Computed values

Q: What does WC give for AgSbTe2 (silver antimony ditelluride) [No. 65]?
A: The volume of the unit cell is 215.2 Å³ and the number of formula units Z is 2.

Task: estimate the PET-OMAD-S (machine-learned potential) result for rock salt magnesium monosulfide [No. 225].
Answer: unit cell volume (Z = 4) 138.8 Å³

Task: estimate the MS0 result for hexagonal tungsten silicide [No. 180].
Answer: volume of the unit cell (9 atoms) 119.7 Å³ and volume per atom 13.30 Å³

Task: estimate the optB86b-vdW+U result for Mg2Sb2O7 [No. 12].
Answer: unit cell volume 304.0 Å³ and number of formula units Z 2